First-principles data

* SmFe9Cd2 (P4/mbm): PBE conventional cell volume 356.6 Å³, number of formula units Z 2, volume per atom 14.86 Å³
* CsTbCdSe3 (Cmcm): B3LYP conventional cell volume 829.9 Å³, number of formula units Z 4
* MgMo6S8 (P-1): r2SCAN conventional cell volume 291.8 Å³, number of atoms in the cell 15
* Ca2OSe (Pmmm): r2SCAN conventional cell volume (12 atoms) 242.2 Å³
* alpha-anhydrous borax: HSEsol conventional cell volume (Z = 4) 581.4 Å³
* rock salt scandium bismuthide: optB88-vdW conventional cell volume 217.8 Å³, number of atoms in the cell 8, volume per atom 27.23 Å³
* Mg2BrI3 (Pm): rVV10 conventional cell volume 197.5 Å³, number of formula units Z 1
* YMnNi (P21/m): r2SCAN conventional cell volume 111.8 Å³, number of formula units Z 2, volume per atom 18.64 Å³